Computed values

With r2SCAN+rVV10, we obtain for the silver hafnium telluride Ag₄HfTe₄ (I4̄2m) (at T = 300 K) a phonon thermal conductivity of 0.80 W/(m K), a lattice thermal conductivity κ_pure of isotopically pure material of 0.80 W/(m K), a phonon thermal conductivity κ_ph in grains of size 100 nm of 0.50 W/(m K), a lattice thermal diffusivity (D_lat) of 0.58 mm²/s, a C_V of 1.36 MJ/(m³ K) and a heat-capacity-weighted anharmonic linewidth (% of frequency) of 5.6.
Calculations on the magnesium vanadium oxide Mg₂VO₃ (Immm) (at T = 300 K) with r2SCAN+U yield a κ_lat (a axis) of 39 W/(m K), a κ_lat (b axis) of 35 W/(m K) and a lattice thermal conductivity along [001] of 31 W/(m K).
Calculations on the strontium aluminum arsenide Sr₃Al₂As₄ (C2/c) (at T = 600 K) with r2SCAN+rVV10 yield a phonon thermal conductivity of 1.1 W/(m K), a lattice thermal conductivity κ_pure of isotopically pure material of 1.1 W/(m K), a phonon thermal conductivity κ_ph in grains of size 100 nm of 0.89 W/(m K), a lattice thermal diffusivity (D_lat) of 0.70 mm²/s, a C_V of 1.53 MJ/(m³ K) and a heat-capacity-weighted anharmonic linewidth (% of frequency) of 3.1.
Calculations on Pr₂Mn₂O₃Se₂ (I4/mmm) (at T = 300 K) with DFT (r2SCAN) yield a phonon thermal conductivity of 2.2 W/(m K), a lattice thermal conductivity κ_pure of isotopically pure material of 2.2 W/(m K), a phonon thermal conductivity κ_ph in grains of size 100 nm of 1.9 W/(m K), a lattice thermal diffusivity (D_lat) of 1.0 mm²/s, a C_V of 2.07 MJ/(m³ K) and a heat-capacity-weighted anharmonic linewidth (% of frequency) of 7.8.
With DFT (r2SCAN), we obtain for the yttrium copper fluoride YCuF₆ (R3̄) (at T = 300 K) a phonon thermal conductivity of 2.9 W/(m K), a lattice thermal conductivity κ_pure of isotopically pure material of 2.9 W/(m K), a phonon thermal conductivity κ_ph in grains of size 100 nm of 2.1 W/(m K), a lattice thermal diffusivity (D_lat) of 1.1 mm²/s, a C_V of 2.54 MJ/(m³ K) and a heat-capacity-weighted anharmonic linewidth (% of frequency) of 3.7.
With DFT (r2SCAN), we obtain for Ba₃(BO₃)As (P6₃/mmc) (at T = 300 K) a κ_lat (a axis) of 1.8 W/(m K), a κ_lat (b axis) of 1.8 W/(m K) and a lattice thermal conductivity along [001] of 1.3 W/(m K).
Calculations on the barium palladium sulfide BaPd₂S₄ (P2₁/m) (at T = 600 K) with DFT (r2SCAN) yield a phonon thermal conductivity of 1.4 W/(m K), a lattice thermal conductivity κ_pure of isotopically pure material of 1.4 W/(m K), a phonon thermal conductivity κ_ph in grains of size 100 nm of 1.2 W/(m K), a lattice thermal diffusivity (D_lat) of 0.78 mm²/s, a C_V of 1.80 MJ/(m³ K) and a heat-capacity-weighted anharmonic linewidth (% of frequency) of 3.6.
Calculations on P₂TeO₇ (P1̄) (at T = 300 K) with r2SCAN+rVV10 yield a phonon thermal conductivity of 2.2 W/(m K), a lattice thermal conductivity κ_pure of isotopically pure material of 2.2 W/(m K), a phonon thermal conductivity κ_ph in grains of size 100 nm of 1.9 W/(m K), a lattice thermal diffusivity (D_lat) of 1.1 mm²/s, a C_V of 2.06 MJ/(m³ K) and a heat-capacity-weighted anharmonic linewidth (% of frequency) of 2.8.
Calculations on beta-FeP4 (C2/c) (at 300 K) with DFT (r2SCAN) yield a phonon thermal conductivity of 49 W/(m K), a lattice thermal conductivity κ_pure of isotopically pure material of 50 W/(m K), a phonon thermal conductivity κ_ph in grains of size 100 nm of 22 W/(m K), a lattice thermal diffusivity (D_lat) of 22 mm²/s, a C_V of 2.28 MJ/(m³ K) and a heat-capacity-weighted anharmonic linewidth (% of frequency) of 0.17.
With DFT (r2SCAN), we obtain for the calcium iridium oxide Ca₃IrO₆ (P2₁/c) (at T = 600 K) a phonon thermal conductivity of 1.8 W/(m K), a lattice thermal conductivity κ_pure of isotopically pure material of 1.8 W/(m K), a phonon thermal conductivity κ_ph in grains of size 100 nm of 1.6 W/(m K), a lattice thermal diffusivity (D_lat) of 0.58 mm²/s, a C_V of 3.04 MJ/(m³ K) and a heat-capacity-weighted anharmonic linewidth (% of frequency) of 7.8.
With DFT (r2SCAN), we obtain for Ce2N2Se (P-3m1) (at 300 K) a phonon thermal conductivity of 13 W/(m K), a lattice thermal conductivity κ_pure of isotopically pure material of 13 W/(m K), a phonon thermal conductivity κ_ph in grains of size 100 nm of 7.7 W/(m K), a lattice thermal diffusivity (D_lat) of 6.5 mm²/s, a C_V of 1.93 MJ/(m³ K) and a heat-capacity-weighted anharmonic linewidth (% of frequency) of 1.3.
With r2SCAN+U, we obtain for the copper cobalt oxide CuCoO₃ (R3̄) (at T = 300 K) a κ_lat (a axis) of 36 W/(m K), a κ_lat (b axis) of 36 W/(m K) and a lattice thermal conductivity along [001] of 39 W/(m K).
Calculations on Sr₃Fe₂(SeO₃)₆ (R3̄c) (at T = 300 K) with r2SCAN+U yield a phonon thermal conductivity of 2.3 W/(m K), a lattice thermal conductivity κ_pure of isotopically pure material of 2.3 W/(m K), a phonon thermal conductivity κ_ph in grains of size 100 nm of 1.6 W/(m K), a lattice thermal diffusivity (D_lat) of 1.1 mm²/s, a C_V of 2.10 MJ/(m³ K) and a heat-capacity-weighted anharmonic linewidth (% of frequency) of 2.2.
With r2SCAN+rVV10, we obtain for Cu₂MnSiTe₄ (I4̄2m) (at T = 600 K) a κ_lat (a axis) of 2.9 W/(m K), a κ_lat (b axis) of 2.9 W/(m K) and a lattice thermal conductivity along [001] of 2.5 W/(m K).
Calculations on AgTeO₄ (P2₁/c) (at T = 300 K) with DFT (r2SCAN) yield a phonon thermal conductivity of 14 W/(m K), a lattice thermal conductivity κ_pure of isotopically pure material of 14 W/(m K), a phonon thermal conductivity κ_ph in grains of size 100 nm of 8.1 W/(m K), a lattice thermal diffusivity (D_lat) of 5.1 mm²/s, a C_V of 2.68 MJ/(m³ K) and a heat-capacity-weighted anharmonic linewidth (% of frequency) of 1.1.
With DFT (r2SCAN), we obtain for ScNbSi₂O₈ (I4̄m2) (at T = 300 K) a phonon thermal conductivity of 16 W/(m K), a lattice thermal conductivity κ_pure of isotopically pure material of 16 W/(m K), a phonon thermal conductivity κ_ph in grains of size 100 nm of 10 W/(m K), a lattice thermal diffusivity (D_lat) of 6.0 mm²/s, a C_V of 2.63 MJ/(m³ K) and a heat-capacity-weighted anharmonic linewidth (% of frequency) of 1.0.
Calculations on the beryllium cadmium tin phosphide BeCdSn₂P₄ (I4̄) (at T = 600 K) with DFT (r2SCAN) yield a phonon thermal conductivity of 7.9 W/(m K), a lattice thermal conductivity κ_pure of isotopically pure material of 8.2 W/(m K), a phonon thermal conductivity κ_ph in grains of size 100 nm of 3.5 W/(m K), a lattice thermal diffusivity (D_lat) of 4.5 mm²/s, a C_V of 1.77 MJ/(m³ K) and a heat-capacity-weighted anharmonic linewidth (% of frequency) of 1.6.
Calculations on the nickel cobalt rhodium oxide NiCoRhO₄ (P4₁22) (at T = 600 K) with r2SCAN+U yield a phonon thermal conductivity of 8.1 W/(m K), a lattice thermal conductivity κ_pure of isotopically pure material of 8.1 W/(m K), a phonon thermal conductivity κ_ph in grains of size 100 nm of 5.3 W/(m K), a lattice thermal diffusivity (D_lat) of 2.2 mm²/s, a C_V of 3.64 MJ/(m³ K) and a heat-capacity-weighted anharmonic linewidth (% of frequency) of 2.1.
Calculations on the bismuth copper sulfide Bi₅CuS₈ (C2) (at T = 300 K) with DFT (r2SCAN) yield a phonon thermal conductivity of 1.2 W/(m K), a lattice thermal conductivity κ_pure of isotopically pure material of 1.2 W/(m K), a phonon thermal conductivity κ_ph in grains of size 100 nm of 0.98 W/(m K), a lattice thermal diffusivity (D_lat) of 0.76 mm²/s, a C_V of 1.58 MJ/(m³ K) and a heat-capacity-weighted anharmonic linewidth (% of frequency) of 6.6.
Calculations on ordered Hf₀.₅Zr₀.₅S₃ (Pm) (at T = 300 K) with r2SCAN+rVV10 yield a κ_lat (a axis) of 10 W/(m K), a κ_lat (b axis) of 22 W/(m K) and a lattice thermal conductivity along [001] of 1.8 W/(m K).
Calculations on Ba₂SnOF₆ (Cc) (at T = 300 K) with DFT (r2SCAN) yield a phonon thermal conductivity of 1.2 W/(m K), a lattice thermal conductivity κ_pure of isotopically pure material of 1.2 W/(m K), a phonon thermal conductivity κ_ph in grains of size 100 nm of 1.1 W/(m K), a lattice thermal diffusivity (D_lat) of 0.55 mm²/s, a C_V of 2.26 MJ/(m³ K) and a heat-capacity-weighted anharmonic linewidth (% of frequency) of 5.4.
Calculations on YBiSe3 (P21/m) (at 300 K) with r2SCAN+rVV10 yield a κ_lat (a axis) of 1.2 W/(m K), a κ_lat (b axis) of 2.6 W/(m K) and a lattice thermal conductivity along [001] of 1.2 W/(m K).
Calculations on copper germanium sulphide (Cmc2₁) (at T = 300 K) with DFT (r2SCAN) yield a phonon thermal conductivity of 6.9 W/(m K), a lattice thermal conductivity κ_pure of isotopically pure material of 6.9 W/(m K), a phonon thermal conductivity κ_ph in grains of size 100 nm of 2.9 W/(m K), a lattice thermal diffusivity (D_lat) of 3.3 mm²/s, a C_V of 2.05 MJ/(m³ K) and a heat-capacity-weighted anharmonic linewidth (% of frequency) of 3.3. Measurements on Cu2GeS3 (high-temperature modification, F-43m) find a thermal conductivity of 1.2 W/(m K) (sample with excess chalcogen).
Calculations on Pr₄O₄Se₃ (Amm2) (at T = 600 K) with DFT (r2SCAN) yield a phonon thermal conductivity of 2.6 W/(m K), a lattice thermal conductivity κ_pure of isotopically pure material of 2.6 W/(m K), a phonon thermal conductivity κ_ph in grains of size 100 nm of 2.1 W/(m K), a lattice thermal diffusivity (D_lat) of 1.3 mm²/s, a C_V of 1.94 MJ/(m³ K) and a heat-capacity-weighted anharmonic linewidth (% of frequency) of 3.2.
With DFT (r2SCAN), we obtain for InGa2N3 (Cc) (at 600 K) a κ_lat (a axis) of 29 W/(m K), a κ_lat (b axis) of 26 W/(m K) and a lattice thermal conductivity along [001] of 29 W/(m K).
Calculations on double perovskite La₂MgGeO₆ (at T = 600 K) with DFT (r2SCAN) yield a κ_lat (a axis) of 1.7 W/(m K), a κ_lat (b axis) of 1.7 W/(m K) and a lattice thermal conductivity along [001] of 2.0 W/(m K).
Calculations on ordered Cs₀.₅K₀.₅CaSb (P4mm) (at T = 300 K) with r2SCAN+rVV10 yield a κ_lat (a axis) of 1.3 W/(m K), a κ_lat (b axis) of 1.3 W/(m K) and a lattice thermal conductivity along [001] of 0.47 W/(m K).
With DFT (r2SCAN), we obtain for ZnInAlS4 (I-4) (at 300 K) a phonon thermal conductivity of 10 W/(m K), a lattice thermal conductivity κ_pure of isotopically pure material of 10 W/(m K), a phonon thermal conductivity κ_ph in grains of size 100 nm of 4.2 W/(m K), a lattice thermal diffusivity (D_lat) of 6.3 mm²/s, a C_V of 1.61 MJ/(m³ K) and a heat-capacity-weighted anharmonic linewidth (% of frequency) of 1.3.
Calculations on rubidium tetrachlorocuprate(II) (Cmce) (at T = 300 K) with r2SCAN+rVV10 yield a phonon thermal conductivity of 0.75 W/(m K), a lattice thermal conductivity κ_pure of isotopically pure material of 0.75 W/(m K), a phonon thermal conductivity κ_ph in grains of size 100 nm of 0.63 W/(m K), a lattice thermal diffusivity (D_lat) of 0.52 mm²/s, a C_V of 1.45 MJ/(m³ K) and a heat-capacity-weighted anharmonic linewidth (% of frequency) of 7.5.
With DFT (r2SCAN), we obtain for the niobium rhodium germanide NbRhGe (F4̄3m) (at T = 600 K) a phonon thermal conductivity of 17 W/(m K), a lattice thermal conductivity κ_pure of isotopically pure material of 17 W/(m K), a phonon thermal conductivity κ_ph in grains of size 100 nm of 11 W/(m K), a lattice thermal diffusivity (D_lat) of 7.2 mm²/s, a C_V of 2.33 MJ/(m³ K) and a heat-capacity-weighted anharmonic linewidth (% of frequency) of 0.55.
Calculations on the strontium cobalt ruthenium oxide Sr₃CoRuO₆ (C2/c) (at T = 600 K) with r2SCAN+U yield a phonon thermal conductivity of 1.8 W/(m K), a lattice thermal conductivity κ_pure of isotopically pure material of 1.8 W/(m K), a phonon thermal conductivity κ_ph in grains of size 100 nm of 1.6 W/(m K), a lattice thermal diffusivity (D_lat) of 0.61 mm²/s, a C_V of 2.91 MJ/(m³ K) and a heat-capacity-weighted anharmonic linewidth (% of frequency) of 6.8.
Calculations on Ba2NiWO6 (Fm-3m) (at 300 K) with r2SCAN+U yield a phonon thermal conductivity of 6.2 W/(m K), a lattice thermal conductivity κ_pure of isotopically pure material of 6.3 W/(m K), a phonon thermal conductivity κ_ph in grains of size 100 nm of 4.4 W/(m K), a lattice thermal diffusivity (D_lat) of 2.5 mm²/s, a C_V of 2.53 MJ/(m³ K) and a heat-capacity-weighted anharmonic linewidth (% of frequency) of 1.4.